Calculated properties

Crystal; Symmetry; Functional; Remark; Magnetic moment per formula unit [μB]
La9Sc7O24; P-1; r2SCAN meta-GGA; -; 0.00
CoNiAl2; P4/mmm; r2SCAN meta-GGA; -; 1.02
Pb5As4; P-3m1; optB86b-vdW; -; 0.00
Y3CoZn2; P4/mmm; r2SCAN meta-GGA; another spin order may be lower; 0.53
LaAs2 (lanthanum diarsenide); Cc; r2SCAN+rVV10; -; 0.00
Cu4URuV6O24; P2_1/c; r2SCAN+U+rVV10; -; 0.00
CuAu-I-type platinum manganese; -; HSEsol; in its own antiferromagnetic order; 0.00
VMoO2; R-3m; r2SCAN meta-GGA; -; 0.00
Ba2PdGe3; Fmmm; r2SCAN meta-GGA; -; 0.00
Rb2CuBr3Cl; Immm; r2SCAN+U+rVV10; -; 0.98
Rb2Au7As4; C2; DFT (PBE); -; 0.00
Cs4Cl3; P4/mmm; DFT (PBE); -; 0.00
PtNiCu2; P4mm; DFT (PBEsol); doubtful; 0.36
FeNi3S4; P-43m; optB88-vdW; -; 0.47
NaRe3As2; C2/m; r2SCAN meta-GGA; -; 0.00
ScCoGa; P-62m; r2SCAN meta-GGA; -; 0.00
GdWRu2; Fm-3m; r2SCAN meta-GGA; -; 6.23
SrTi2H6; R-3m; r2SCAN meta-GGA; -; 0.2
UV2O8; C2/m; r2SCAN+rVV10; -; 0.00
PtGe2 (platinum digermanide); Pa-3; r2SCAN meta-GGA; -; 0.00
Bi4InSe7; P-3m1; r2SCAN+rVV10; -; 0.00
PbSn3O8; P2/m; r2SCAN+rVV10; -; 0.00
Ni2NbO5; I4mm; r2SCAN+U; -; 0.00
Na2CuF4; P2_1/c; PBE+D4; -; 1.00
Rb2MoWCl12; R-3m; DFT (PBEsol); another spin order may be lower; 2.00
Mn9TiO20; C2/m; r2SCAN+U; -; 27.0
Sm2NiRh; P2_1/m; r2SCAN meta-GGA; 4f moments left out; 0.00
Ta6Fe7; R-3m; r2SCAN meta-GGA; -; 0.00
ThUCoRu5; P4/mmm; DFT (PBE); -; 0.00
NiFe2; Fm-3m; DFT (PBE); another spin order may be lower; 6.52
spinel manganese dioxide; -; r2SCAN meta-GGA; -; 0.00
YbRhSn; P-62m; r2SCAN+rVV10; -; 0.00